Compound	Space group	Method	Result
Be$_7$ZnSn$_8$Sb$_{16}$	I$\bar{4}$, tetragonal	r2SCAN meta-GGA	unit cell volume (Z = 2) 1829 Å³; volume per atom 28.58 Å³
ZrTi3S8	Cmmm	DFT (PBE)	unit cell volume (24 atoms) 497.0 Å³
Ba$_3$SiO	Pm$\bar{3}$m, cubic	r2SCAN meta-GGA	unit cell volume (5 atoms) 154.1 Å³; volume per atom 30.82 Å³
NaBiSe$_2$	R$\bar{3}$m, rhombohedral	PET-MAD-S 1.6 (machine-learned potential)	unit cell volume (hexagonal axes, 12 atoms) 324.9 Å³
SrAg3F6	Cmmm	r2SCAN meta-GGA	unit cell volume 337.0 Å³; number of formula units Z 2
KZnSb	P6$_3$/mmc, hexagonal	DFT (PBEsol)	unit cell volume 180.4 Å³; number of formula units Z 2
Mn$_2$Ge	P6$_3$/mmc, hexagonal	r2SCAN meta-GGA	unit cell volume 86.52 Å³; number of atoms in the cell 6
Y$_4$VP$_2$Se	P2/m, monoclinic	DFT (PBEsol)	unit cell volume (8 atoms) 184.8 Å³
La$_2$GdMg$_3$Ir$_2$Pd	Amm2, orthorhombic	r2SCAN meta-GGA	unit cell volume 400.5 Å³; number of atoms in the cell 18
NbNiCuZn	F-43m	r2SCAN meta-GGA	unit cell volume (16 atoms) 211.5 Å³
CoNi$_2$B	Cmcm, orthorhombic	DFT (PBEsol)	unit cell volume (16 atoms) 145.1 Å³; volume per atom 9.068 Å³
AgSn$_2$SbSe$_4$	C2/m, monoclinic	HSEsol	unit cell volume (Z = 2) 394.2 Å³
Y$_2$Au$_2$In	Cmmm, orthorhombic	rev-vdW-DF2	unit cell volume 233.1 Å³; number of atoms in the cell 10
WCu	P$\bar{1}$, triclinic	r2SCAN meta-GGA	unit cell volume 1106 Å³; number of atoms in the cell 80
BaYAgSe3	Cmcm	r2SCAN meta-GGA	unit cell volume 653.0 Å³; number of formula units Z 4
CSi$_7$	Pm, monoclinic	MACE-MPA-0 (machine-learned potential)	unit cell volume (16 atoms) 280.5 Å³; volume per atom 17.53 Å³
Sb2Se2S	C2/m	DFT-LDA	unit cell volume 246.9 Å³; number of formula units Z 2
Li$_2$Zn$_3$	P$\bar{3}$m1, trigonal	SOGGA	unit cell volume 75.55 Å³; number of formula units Z 1
Hf$_3$ZrTi$_2$Au$_3$Cu$_3$	Cmm2, orthorhombic	DFT (PBEsol)	unit cell volume 405.1 Å³; number of atoms in the cell 24; volume per atom 16.88 Å³
RhPd	P3m1, trigonal	r2SCAN meta-GGA	unit cell volume 57.34 Å³; number of formula units Z 2; volume per atom 14.33 Å³
beta-Mg$_2$Si	-	r2SCAN meta-GGA	unit cell volume (12 atoms) 253.4 Å³
CuAl2-type Ta$_2$Ni	-	vdW-DF	unit cell volume (Z = 4) 193.7 Å³
zinc-blende AlP	F-43m	DFT (PBE)	unit cell volume (Z = 4) 167.4 Å³
Bi$_3$In$_3$Se$_8$	R$\bar{3}$m, rhombohedral	r2SCAN+rVV10	unit cell volume (hexagonal axes, Z = 3) 1257 Å³
Nb$_2$VSiGe$_5$	C2, monoclinic	r2SCAN meta-GGA	unit cell volume (Z = 2) 276.3 Å³
KGeF$_3$	R$\bar{3}$m, rhombohedral	r2SCAN+rVV10	unit cell volume (hexagonal axes) 531.9 Å³; number of atoms in the cell 30
Si$_2$SeS$_3$	P$\bar{3}$m1, trigonal	rVV10	unit cell volume 235.3 Å³; number of atoms in the cell 12
NiZnTe	F$\bar{4}$3m, cubic	WC	unit cell volume (Z = 4) 207.7 Å³
CaB$_2$C$_{16}$	Cm, monoclinic	r2SCAN meta-GGA	unit cell volume 438.1 Å³; number of atoms in the cell 38; volume per atom 11.53 Å³
Mn$_8$Ge	Fmmm, orthorhombic	r2SCAN meta-GGA	unit cell volume 531.7 Å³; number of atoms in the cell 36; volume per atom 14.77 Å³
LuMg$_2$Zn$_4$	I4/mmm, tetragonal	r2SCAN meta-GGA	unit cell volume (14 atoms) 248.5 Å³
Zn32O16SeS15	I-4	r2SCANh	unit cell volume (128 atoms) 1952 Å³; volume per atom 15.25 Å³